SCAN gives W4MoCAs4 (P3m1) a unit cell volume (10 atoms) of 146.0 Å³. r2SCAN+rVV10 gives C5H5ClN2 (P2_1/c, #14) a unit cell volume (52 atoms) of 553.8 Å³. SevenNet-l3i5 (machine-learned potential) gives ScHfTi2Sb2 (I4mm, #107) a conventional cell volume of 248.9 Å³ and a number of atoms in the cell of 12. EAM (force field) predicts that body-centered cubic gold has a cell volume V (2 atoms) of 34.51 Å³ and a volume per atom of 17.25 Å³. r2SCAN gives ScAsS (P4/nmm) a unit cell volume of 109.1 Å³ and a number of formula units Z of 2. r2SCAN+rVV10 predicts that HgZn2Se3 (Cc, #9) has a cell volume of 585.8 Å³ and a number of formula units Z of 4. r2SCAN+rVV10 gives KBrCl4 (I4/mcm, #140) a volume of the conventional unit cell (24 atoms) of 692.9 Å³. LDA gives zinc-blende Si0.5Ge0.5 a unit cell volume of 164.7 Å³, a number of atoms in the cell of 8 and a volume per atom of 20.58 Å³. EAM (force field) predicts that L12 trinickel aluminide has a unit cell volume (4 atoms) of 48.47 Å³. HSE06+D3 gives PdCl2 (P2/m) a unit cell volume (Z = 1) of 74.61 Å³. PET-MAD-S 1.6 (machine-learned potential) gives AsSeF (P6_3mc, #186) a volume of the unit cell of 120.0 Å³, a number of atoms in the cell of 6 and a volume per atom of 20.00 Å³. HSE06 predicts that Sr6S5Se (C2/m, #12) has a cell volume V of 673.4 Å³ and a number of formula units Z of 2. r2SCAN gives vaterite-type dysprosium borate (C2/c, #15) a cell volume (Z = 12) of 651.0 Å³. SCAN predicts that Heusler LiNi2Sn has a cell volume (16 atoms) of 206.6 Å³. r2SCAN+rVV10 predicts that VGaGe (Fdd2, #43) has a unit cell volume (Z = 8) of 348.5 Å³. r2SCAN+rVV10 predicts that PdNiGe2 (Pmc2_1, #26) has a cell volume V (8 atoms) of 116.3 Å³. PET-OMat (a learned potential that was trained on PBE), at its own relaxed structure and not DFT's predicts that rock-salt europium sulfide (Fm-3m, #225) has a unit cell volume of 202.2 Å³ and a number of formula units Z of 4. SevenNet-l3i5+D3(BJ) (machine-learned potential) predicts that cubic BaTiO3 (Pm-3m) has a volume of the unit cell of 64.39 Å³ and a number of atoms in the cell of 5. LDA predicts that orthorhombic tridymite (silica) (C222_1, #20) has a unit-cell volume (24 atoms) of 307.8 Å³. r2SCAN+rVV10 predicts that NdBi15SbOSe10 (Pm) has a conventional cell volume of 857.9 Å³ and a number of formula units Z of 1. r2SCAN gives PbHf2O5 (P2_1/c, #14) a unit-cell volume of 441.6 Å³, a number of atoms in the cell of 32 and a volume per atom of 13.80 Å³. PBEsol predicts that Zn3STe2 (P3m1, #156) has a conventional cell volume (6 atoms) of 149.8 Å³ and a volume per atom of 24.96 Å³. r2SCAN predicts that NaGdTi2O6 (Cmc2_1, #36) has a conventional cell volume (40 atoms) of 458.4 Å³. PBEsol+D3(BJ) predicts that Ga2AlP2As (P3m1, #156) has a cell volume V of 125.1 Å³ and a number of atoms in the cell of 6. r2SCAN gives Zn5Sn3P6Te2 (I-43m) a unit cell volume of 1531 Å³, a number of atoms in the cell of 64 and a volume per atom of 23.92 Å³. HSE06 gives Ni5O6 (C2/m, #12) a cell volume V of 210.3 Å³, a number of atoms in the cell of 22 and a volume per atom of 9.560 Å³. PBE predicts that beta-Tl3VO4 (Imm2) has a unit cell volume of 340.6 Å³ and a number of formula units Z of 2. PET-OMAD-S (machine-learned potential) gives Ba2GaSe (Cmcm) a conventional cell volume (Z = 4) of 569.8 Å³. PBEsol predicts that HfSiSe4 (P-4m2) has a volume of the unit cell (Z = 1) of 132.6 Å³. r2SCAN predicts that ScHfRuPt (F-43m, #216) has a conventional cell volume of 275.5 Å³ and a number of atoms in the cell of 16. HSE06 predicts that Be2SnSiP4 (I-4, #82) has a conventional cell volume of 289.4 Å³ and a number of formula units Z of 2. PBEsol predicts that Bi3AlO6 (R3) has a cell volume (hexagonal axes, 30 atoms) of 419.6 Å³.